First-principles data

Crystal	Space group	System	Method	Remark	Result	experiment
tetragonal CoRuAl2	P4/mmm	1 + 1 superlattice	r²SCAN	-	orientationally averaged ρλ figure of merit 10.50 10⁻¹⁶ Ω m²; ρλ figure of merit for basal-plane transport 9.412 10⁻¹⁶ Ω m²; ρλ along the c-axis 13.67 10⁻¹⁶ Ω m²; Voigt-Reuss-Hill Poisson ratio ν_VRH 0.244; vL (polycrystal) 7.210 km s⁻¹; aggregate shear-wave velocity VS 4.193 km s⁻¹	-
trigonal TaWGe	P3m1	-	r²SCAN	-	orientationally averaged ρλ figure of merit 14.62 10⁻¹⁶ Ω m²; ρλ figure of merit for basal-plane transport 17.00 10⁻¹⁶ Ω m²; ρλ along the c-axis 11.42 10⁻¹⁶ Ω m²; Voigt-Reuss-Hill Poisson ratio ν_VRH 0.335; vL (polycrystal) 4.378 km s⁻¹; aggregate shear-wave velocity VS 2.180 km s⁻¹	-
HfZrCN	P3m1	-	GGA-PBEsol	-	orientationally averaged ρλ figure of merit 13.85 10⁻¹⁶ Ω m²; ρλ figure of merit for basal-plane transport 21.42 10⁻¹⁶ Ω m²; ρλ along the c-axis 8.118 10⁻¹⁶ Ω m²; Voigt-Reuss-Hill Poisson ratio ν_VRH 0.240; vL (polycrystal) 6.719 km s⁻¹; aggregate shear-wave velocity VS 3.932 km s⁻¹	-
tetragonal TiCu2Al	P4mm	-	GGA-PBEsol	-	orientationally averaged ρλ figure of merit 10.43 10⁻¹⁶ Ω m²; ρλ figure of merit for basal-plane transport 10.78 10⁻¹⁶ Ω m²; ρλ along the c-axis 9.797 10⁻¹⁶ Ω m²; Voigt-Reuss-Hill Poisson ratio ν_VRH 0.349; vL (polycrystal) 5.678 km s⁻¹; aggregate shear-wave velocity VS 2.732 km s⁻¹	-
trigonal HfNbN	P3m1	-	GGA-PBEsol	-	orientationally averaged ρλ figure of merit 30.71 10⁻¹⁶ Ω m²; ρλ figure of merit for basal-plane transport 33.24 10⁻¹⁶ Ω m²; ρλ along the c-axis 26.67 10⁻¹⁶ Ω m²; Voigt-Reuss-Hill Poisson ratio ν_VRH 0.279; vL (polycrystal) 5.869 km s⁻¹; aggregate shear-wave velocity VS 3.250 km s⁻¹	-
tetragonal NiAgCu2	P4/mmm	-	r²SCAN	-	orientationally averaged ρλ figure of merit 9.180 10⁻¹⁶ Ω m²; ρλ figure of merit for basal-plane transport 9.538 10⁻¹⁶ Ω m²; ρλ along the c-axis 8.540 10⁻¹⁶ Ω m²; Voigt-Reuss-Hill Poisson ratio ν_VRH 0.357; vL (polycrystal) 4.796 km s⁻¹; aggregate shear-wave velocity VS 2.263 km s⁻¹	-
hexagonal LaCu2	P6/mmm	-	r²SCAN	-	orientationally averaged ρλ figure of merit 11.33 10⁻¹⁶ Ω m²; ρλ figure of merit for basal-plane transport 9.919 10⁻¹⁶ Ω m²; ρλ along the c-axis 15.81 10⁻¹⁶ Ω m²; Voigt-Reuss-Hill Poisson ratio ν_VRH 0.392; vL (polycrystal) 3.644 km s⁻¹; aggregate shear-wave velocity VS 1.538 km s⁻¹	-
tetragonal PdPtGe	I-4m2	-	GGA-PBEsol	-	orientationally averaged ρλ figure of merit 11.32 10⁻¹⁶ Ω m²; ρλ figure of merit for basal-plane transport 17.60 10⁻¹⁶ Ω m²; ρλ along the c-axis 6.605 10⁻¹⁶ Ω m²; Voigt-Reuss-Hill Poisson ratio ν_VRH 0.386; vL (polycrystal) 4.356 km s⁻¹; aggregate shear-wave velocity VS 1.875 km s⁻¹	-
tetragonal RhNiAl2	P4/mmm	-	GGA-PBEsol	-	orientationally averaged ρλ figure of merit 11.05 10⁻¹⁶ Ω m²; ρλ figure of merit for basal-plane transport 11.62 10⁻¹⁶ Ω m²; ρλ along the c-axis 10.07 10⁻¹⁶ Ω m²; Voigt-Reuss-Hill Poisson ratio ν_VRH 0.305; vL (polycrystal) 6.519 km s⁻¹; aggregate shear-wave velocity VS 3.452 km s⁻¹	-
Hf2CrN3	P-3m1	-	GGA-PBE	not the ground state	orientationally averaged ρλ figure of merit 11.39 10⁻¹⁶ Ω m²; ρλ figure of merit for basal-plane transport 10.37 10⁻¹⁶ Ω m²; ρλ along the c-axis 14.18 10⁻¹⁶ Ω m²	-
In	I4/mmm	-	GGA-PBE	-	orientationally averaged ρλ figure of merit 7.554 10⁻¹⁶ Ω m²; ρλ figure of merit for basal-plane transport 7.390 10⁻¹⁶ Ω m²; ρλ along the c-axis 7.904 10⁻¹⁶ Ω m²; Voigt-Reuss-Hill Poisson ratio ν_VRH 0.452; vL (polycrystal) 2.401 km s⁻¹; aggregate shear-wave velocity VS 0.711 km s⁻¹	Poisson's ratio 0.45 (tetragonal), longitudinal speed of sound 2.56 km/s (polycrystal, 293 K), transverse speed of sound 0.74 km/s (293 K)
hexagonal niobium diboride	-	-	r²SCAN	-	orientationally averaged ρλ figure of merit 6.013 10⁻¹⁶ Ω m²; ρλ figure of merit for basal-plane transport 6.112 10⁻¹⁶ Ω m²; ρλ along the c-axis 5.825 10⁻¹⁶ Ω m²; Voigt-Reuss-Hill Poisson ratio ν_VRH 0.211; vL (polycrystal) 9.182 km s⁻¹; aggregate shear-wave velocity VS 5.558 km s⁻¹	-